Task: estimate the RPA@r2SCAN result for TaB₂ [Pmmn, #59].
Answer: formation energy -0.3 eV atom⁻¹
Experimentally, TaB2 (P6/mmm) has a formation enthalpy of -209.2 kJ/mol (298 K).

Q: What does DFT (r2SCAN) give for Ba3ZnAlSn2 [Imm2]?
A: The formation energy is -0.6 eV atom⁻¹.